DFT results

formula & space group & method & unit-cell volume [Å³] & number of atoms in the cell & volume per atom [Å³] \\
\hline
ordered AlP₀.₂₅As₀.₇₅ & Amm2 & GGA-PBEsol & 356.5 & 16 & 22.28 \\